P-4m2 InGaAs2(100) [zincblende (110)] on F-43m GaSb(110); r2SCAN+rVV10 with HSE06 band edges (remark: not checked against measurements); valence offset (film less substrate): -0.52 eV; conduction offset (film less substrate): -0.58 eV
YCrO₃ (100) (Pnma) deposited on LaAlO₃ (112̄0) (R3̄c); r2SCAN+rVV10 with HSE06 band edges; valence offset (film less substrate): 0.810 eV; conduction offset (film less substrate): -0.00113 eV
ZnGeP₂ (100) (I4̄2d) deposited on AlP (100) (F4̄3m), fit 2; r2SCAN+rVV10 with dielectric-dependent hybrid r2SCAN band edges (remark: not checked against measurements); valence offset (film less substrate): 0.83 eV; conduction offset (film less substrate): 0.16 eV
HfSiO₄ (110) (I4₁/amd) deposited on AgAlTe₂ (110) (I4̄2d); r2SCAN+rVV10 with HSE06 band edges; valence offset (film less substrate): -4.09 eV; conduction offset (film less substrate): 1.24 eV
SrCaGe (101) (Pnma) deposited on Ca₂ZnN₂ (110) (I4/mmm); r2SCAN+rVV10 with HSE06 band edges; valence offset (film less substrate): 0.20 eV; conduction offset (film less substrate): -0.54 eV
Ibam Ba2ZnBi2(010) on Fm-3m MgS(100); r2SCAN+rVV10 with HSE06 band edges; valence offset (film less substrate): 2.69 eV; conduction offset (film less substrate): -1.12 eV
Ia-3d Y3Al5O12(100) on Ibam SiSe2(010); r2SCAN+rVV10 with HSE06 band edges; valence offset (film less substrate): -1.02 eV; conduction offset (film less substrate): 2.57 eV
GdVO₄ (100) (I4₁/amd) deposited on MoTe₂ (0001) (P6₃/mmc); r2SCAN+rVV10 with HSE06 band edges (remark: 4f levels left out); valence offset (film less substrate): -3.45 eV; conduction offset (film less substrate): -0.20 eV
P-4m2 Si3Ge(112) [diamond structure (110)] on P-4m2 Ga2AsP(100) [zincblende (110)], fit 2; HSE (remark: not checked against measurements); valence offset (film less substrate): 0.28 eV; conduction offset (film less substrate): -0.64 eV
ZrS₂ (0001) (P3̄m1) deposited on MoS₂ (0001) (P6₃/mmc); r2SCAN+rVV10 with HSE06 band edges; valence offset (film less substrate): -1.04 eV; conduction offset (film less substrate): -0.81 eV
C2/c Bi2Se3O10(110) on Fm-3m RbCl(100); r2SCAN+rVV10 with HSE06 band edges; valence offset (film less substrate): -0.38 eV
Pnnm InS(010) on Pnma BaBr2(101); r2SCAN+rVV10 with HSE06 band edges; valence offset (film less substrate): 0.875 eV; conduction offset (film less substrate): -2.43 eV
InGaP₂ (100) (P4̄m2) [zincblende (110)] deposited on AlInAs₂ (100) (P4̄m2) [zincblende (110)]; r2SCAN+rVV10 (remark: not checked against measurements); valence offset (film less substrate): -0.21 eV; conduction offset (film less substrate): 0.04 eV
MgBe₂N₂ (0001) (P3̄m1) deposited on CuGaSe₂ (103) (I4̄2d); r2SCAN+rVV10 with HSE06 band edges; valence offset (film less substrate): 0.146 eV; conduction offset (film less substrate): 4.21 eV
I-42d MgGeP2(001) on I-42d CdSnP2(100); r2SCAN+rVV10 (remark: not checked against measurements); valence offset (film less substrate): -0.28 eV; conduction offset (film less substrate): 0.57 eV
HfO₂ (110) (Fm3̄m) deposited on ZrO₂ (110) (Pca2₁); r2SCAN+rVV10 with HSE06 band edges; valence offset (film less substrate): 0.51 eV; conduction offset (film less substrate): 0.45 eV
Ba₂PbO₄ (112) (I4/mmm) deposited on ZrO₂ (101) (P4₂/nmc); r2SCAN+rVV10 with HSE06 band edges; valence offset (film less substrate): 0.301 eV; conduction offset (film less substrate): -2.98 eV
MoO₃ (100) (Pnma) deposited on La₂GeI₂ (0001) (R3̄m); r2SCAN+rVV10 with HSE06 band edges; valence offset (film less substrate): -2.70 eV; conduction offset (film less substrate): -0.13 eV
Gd₂O₃ (110) (Ia3̄) deposited on AlSb (110) (F4̄3m); r2SCAN+rVV10 with HSE06 band edges (remark: 4f levels left out); valence offset (film less substrate): -2.52 eV; conduction offset (film less substrate): 1.31 eV
LiO (101̄0) (P6₃/mmc) deposited on ZnSe (110) (F4̄3m); r2SCAN+rVV10 with HSE06 band edges; valence offset (film less substrate): 1.38 eV; conduction offset (film less substrate): 3.40 eV
P-4m2 AlInP2(100) [zincblende (110)] on P63mc ZnS(10-10) [4H polytype]; r2SCAN+rVV10 with HSE06 band edges; valence offset (film less substrate): 0.46 eV; conduction offset (film less substrate): -0.79 eV
CaO (100) (Fm3̄m) deposited on YPtSb (100) (F4̄3m); r2SCAN+rVV10 with HSE06 band edges; valence offset (film less substrate): -2.49 eV; conduction offset (film less substrate): 2.18 eV
Cu₂MgSiS₄ (110) (Pmn2₁) deposited on KBiS₂ (101̄1) (R3̄m); r2SCAN+rVV10 with HSE06 band edges; valence offset (film less substrate): -0.38 eV
Mg₂SiO₄ (101) (Pnma) deposited on SrN₆ (001) (Fddd); r2SCAN+rVV10 with HSE06 band edges; valence offset (film less substrate): -0.134 eV; conduction offset (film less substrate): 1.73 eV